La3NbO7 [Pnma], (100) face, terminated by half a layer of O over LaNb, half a layer of O, La4O6 and 4 O, from the bulk band edges
functional: r²SCAN
surface electron affinity: 2.2 eV

Pb6S5 [C2/m], biaxially strained by +1% in the (001) plane
functional: PET-OMAD-S (machine-learned potential)
lowest optical phonon at the zone centre (negative if imaginary): 26.89 cm⁻¹

RbNaSc2O4 [P63/mmc]
functional: HSE
calculated band gap: 5.3 eV

EuMg2Ge2 [Fmmm]
functional: r²SCAN
volume: 22 Å³/atom